Task: estimate the HSE result for an aluminum-on-titanium substitution in ordered Hf0.25Ti0.75O2 (#2) (lattice site 2i, frac. coords [0.23, 0.79, 0.52]).
Answer: transition level above valence band (+1/-1) 1.00 eV and transition level below conduction band (+1/-1) 3.05 eV

Task: estimate the MACE-MPA-0+D3(BJ) (machine-learned potential) result for BiSb3S4Te2 (#8) (+2% uniaxial deformation along [010]).
Answer: volume 26.6 Å³/atom

Task: estimate the r²SCAN result for Cd2SnSiP4 (#82).
Answer: electron Frohlich coupling 0.156, electron polaron binding 6.0 meV, electron polaron mass 0.15 m_e, hole Frohlich coupling 0.316, hole polaron binding 12 meV and mean longitudinal polar phonon 38 meV

Q: What does r2SCAN+U give for NiPdGaF6 (#15) (calculated at 300 K)?
A: The frequency below which heat is carried in 100 nm grains (50%) is 57 cm-1 and the frequency below which heat is carried in 100 nm grains (90%) is 197 cm-1.

Task: estimate the HSE result for Na2UTe2O10 (C2/m).
Answer: electronic permittivity 3.29, refractive index 1.81, birefringence 0.196, reflectance below the gap 0.084 and electronic polarisability 21.6 Å³ per formula unit

Task: estimate the HSE result for CsBeCl3 (#12).
Answer: volume 30.2 Å³/atom

Q: What does r2SCAN+rVV10 with HSE06 band edges give for CrGeTe3(0001) with a Cs2PtCl6(111) overlayer?
A: The valence offset (film less substrate) is -2.38 eV.

Q: What does r2SCAN+rVV10 give for Rb2CoTiS4 (#70)?
A: The distance to the next valence band of its spin is 0.00 eV.

Task: estimate the HSE06 with spin–orbit coupling result for the interface of In0.4375Al0.5625As0.375P0.625 with GaAs on a (110) GaAs substrate.
Answer: hole barrier from the first layer into the second -0.489 eV, calculated first layer's gap 1.871 eV and calculated second layer's gap 1.304 eV

Q: What does r2SCAN+rVV10 give for Ba2YPd3Sb4 (#115)?
A: The interband ε2 (0.5 eV) is 45, the interband ε2 (0.75 eV) is 17, the interband ε2 (1 eV) is 11, the interband ε2 (1.25 eV) is 9.2, the interband ε2 (1.5 eV) is 8.3 and the interband ε2 (2 eV) is 9.0.

Task: estimate the r²SCAN result for discandium carbide (Sc2C) (#166).
Answer: elastic constant (C11) 212 GPa, elastic constant (C12) 61.6 GPa, elastic constant (C13) 26.8 GPa, elastic constant (C33) 139 GPa, elastic constant (C44) 26.5 GPa and elastic constant (C14) -7.8 GPa

Task: estimate the GGA-PBEsol result for a (100) slab of ordered Hf0.8Zr0.2N (#87).
Answer: work function 2.55 eV

Q: What does r²SCAN give for La4PtAg3 (Pmm2)?
A: The volume is 27.9 Å³/atom.

Task: estimate the r²SCAN result for Zr6In2ON (#139).
Answer: states at the Fermi level 0.84 per eV per atom

Task: estimate the LDA result for a (100) slab of ordered CdS0.4Te0.6 (#44) (thickness t = 4.4 Å).
Answer: surface electron affinity 3.74 eV

Task: estimate the r2SCAN+rVV10 result for a-Si20.9Ca14.1Ti3O62 (remark: a learned potential made the glass).
Answer: mean Born charge (Ca) 2.37 e, mean Born charge (O) -1.80 e, mean Born charge (Si) 3.16 e and mean Born charge (Ti) 3.88 e

Task: estimate the r²SCAN result for TaTiSiC3 (#156).
Answer: formation energy -0.17 eV/atom

Task: estimate the r²SCAN result for BaNb2F12 (#1) (remark: signs depend on the cell's orientation).
Answer: Pockels coefficient (r11) -0.32 pm/V, Pockels coefficient (r63) 0.29 pm/V, Pockels coefficient (r62) -0.21 pm/V, Pockels coefficient (r41) 0.13 pm/V, Pockels coefficient (r31) -0.12 pm/V and Pockels coefficient (r32) 0.00 pm/V

Task: estimate the r²SCAN result for samarium oxysulfide (Sm2O2S) (#164).
Answer: field gradient Vzz (O) -1.41 ×10²¹ V/m², field gradient's asymmetry (O) 0.00, quadrupole coupling size (O) 0.871 MHz, highest NQR line (O) 0.261 MHz, field gradient Vzz (S) 1.28 ×10²¹ V/m² and field gradient's asymmetry (S) 0.00

Q: What does HSE give for the nitrogen–vacancy complex (N_O–V_Ga) in indium gallium zinc oxide (InGaZnO4) (#10) (alloy in an ordered configuration) (remark: the host may rearrange around N_O–v_Ga(+2); the host may rearrange around v_Ga(0); v_Ga can rearrange into a lower defect)?
A: The binding energy (positive if they attract) (Fermi level at mid-gap) is 4.74 eV.

Q: What does r²SCAN give for TaMoS4 (#57)?
A: The bulk modulus is 41 GPa.

Task: estimate the r²SCAN result for Ti9Fe2Au16 (#44) (middle dopant pair) (remark: doubtful: the cells may be in different spin or electronic states, so their differences needn't come from the stated change).
Answer: interaction energy of the pair (negative for attraction) -0.009 eV

Q: What does r2SCAN+rVV10 give for In2BiP (#122)?
A: The elastic constant (C11) is 72.9 GPa, the elastic constant (C12) is 40.0 GPa, the elastic constant (C13) is 41.5 GPa, the elastic constant (C33) is 70.4 GPa, the elastic constant (C44) is 32.9 GPa and the elastic constant (C66) is 30.3 GPa.

Q: What does r²SCAN give for Ca2Pd4Sn3Bi (P-4m2)?
A: The electrons per atom (filled shells, Pd 4d) is 9.4, the band centre from the Fermi level (filled shells, Pd 4d) is -3.29 eV, the electrons per atom (filled shells, Sn 5s) is 1.5, the band centre from the Fermi level (filled shells, Sn 5s) is -7.58 eV, the electrons per atom (filled shells, Sn 5p) is 3.0 and the band centre from the Fermi level (filled shells, Sn 5p) is -2.87 eV.